Computed values

Crystal & Space group & Method & Constant-volume specific heat (Cv, 298 K) [J g⁻¹ K⁻¹] \\
\hline
GdScO3 & R-3, no. 148 & r2SCAN & 0.400 \\